| compound | symmetry | method | result |
|---|---|---|---|
| Ba$_{5}$Ga$_{4}$ | No. 12 | r2SCAN | cell volume V 633.2 Å³; number of formula units Z 2; volume per atom 35.18 Å³ |
| In$_{3}$Cu$_{5}$O$_{4}$ | No. 8 | PBE | cell volume V 397.4 Å³; number of atoms in the cell 24 |